AsGaInP in R3m, no. 160; r²SCAN+rVV10 shifted to the HSE06 gap; n(E ⊥ c) at 589 nm 3.67; c-axis refractive index at 589 nm 3.65
TiCuSn2 in P4/nmm; r2SCAN; modulus of rigidity 39.0 GPa; Young modulus 103 GPa; Poisson ratio 0.33; calculated density 7.77 g cm⁻³; bulk modulus under hydrostatic loading 98.8 GPa; universal anisotropic index 0.20
tetragonal Li₂CeUF₈ in I4̄, No. 82; r²SCAN+U; energy separation to the next conduction band of the same spin 0.01 eV; exchange splitting between the conduction band minima of the two spin channels 0.90 eV; m$_{dh}$* 33 m_0; effective density of states at the valence band edge at 300 K 4.8e+21 per cm³; ΔE to next VB (same spin) 0.04 eV
Au$_{2}$Pd$_{2}$Zn in C2/m, no. 12; r2SCAN; average volume per atom 15.7 Å³/atom
BiS$_{2}$Tl in R$\bar{3}$m, no. 166; HSE06; calculated min. direct gap 0.83 eV; bandgap calculated with spin–orbit coupling (SOC) 0.26 eV; calculated direct band gap with SOC 0.26 eV; vs experimental value: band gap 0.4 eV
Bi$_{3}$O$_{3}$S in R$\bar{3}$, no. 148; r²SCAN+SOC (remark: The undoped crystal's own electrons and holes change the coefficient by 10 μV/K or more up to 10²¹ per cm³ at 300 K, up to 10²¹ at 600 K and up to 10²¹ at 900 K, and the second set's often at heavier doping and lower temperature too. Those values hang on the overlap, and on giving electrons and holes the same relaxation time. r2SCAN can close a real gap. HSE06 gives these bands no gap); undoped thermopower S at 300 K with relaxation time inversely proportional to the DOS -21 μV/K; undoped thermopower S at 600 K with relaxation time inversely proportional to the DOS -5 μV/K; undoped thermopower S at 900 K with relaxation time inversely proportional to the DOS 5 μV/K
IrNa$_{2}$O$_{6}$Pa in C2/m, no. 12; r2SCAN; average QTAIM atomic volume of Na 8.6 Å³; average QTAIM atomic volume of Pa 15.7 Å³; average QTAIM atomic volume of Ir 11.3 Å³; average QTAIM atomic volume of O 14.1 Å³
BiIn2IrO8 in Cmmm; r2SCAN; convex hull distance ΔE$_{hull}$ 8 meV/atom; cohesive energy E$_{c}$ 4.36 eV atom⁻¹; calculated density 8.28 g cm⁻³; DFT+SOC formation energy -1.255 eV atom⁻¹
BaMgSe2 in Cmcm; r²SCAN+rVV10 (remark: elastically unstable); calculated density 4.52 g cm⁻³
3R-MoSSe; rev-vdW-DF2; lowest Γ-point phonon frequency excluding acoustic modes (imaginary reported as negative) 204.1 cm-1
CaIrO$_{6}$Sr$_{2}$ in Fm$\bar{3}$m, no. 225; r²SCAN shifted to the HSE06 gap; refractive index in the long-wavelength limit 2.35; high-frequency dielectric constant 5.53; refractive index at a wavelength of 589 nm 2.89; energy at which direct absorption first reaches 1 per micrometre 2.28 eV; calculated optical absorption onset relative to E$_{g}$ 0.77 eV; energy at which direct absorption first reaches 10 per micrometre 2.38 eV
Au$_{2}$Ni$_{3}$Sr in P6/mmm, no. 191; r2SCAN; average net Bader charge per Sr atom 1.41 e; average net Bader charge per Ni atom 0.00 e; average net Bader charge per Au atom -0.71 e
InN in P$\bar{6}$m2, no. 187; PET-OMat-S (machine-learned potential); E$_{f}$ 0.58 eV atom⁻¹; vs experimental value: InN (P63mc): formation enthalpy -4.8 kcal/mol (298 K)
As$_{2}$CaO$_{8}$Zr in C2/m, no. 12; r2SCAN; C$_{46}$ 9.7 GPa
C$_{3}$NScZr$_{3}$ in R3m, no. 160; r2SCAN; calculated band gap 0.00 eV
BFe$_{5}$Si$_{2}$ in I4/mcm, no. 140, V$_{Si}$ (q = 0), Si-rich; r2SCAN (remark: ends as Fe on Si's site beside a vacancy of Fe); formation enthalpy 1.59 eV